First-principles data

DFT (PBEsol) gives trigonal Al3Ga3P2Sb4 (P3m1, trigonal) a volume of the conventional unit cell of 311.4 Å³ and a number of formula units Z of 1.